Computed values

RaFeOsO₆ (P312, trigonal); r2SCAN+U; volume of the unit cell: 138.2 Å³; number of atoms in the cell: 9
Zn₂HgSSe₂ (I4̄m2, tetragonal); Stillinger-Weber (force field); cell volume: 282.4 Å³; number of formula units Z: 2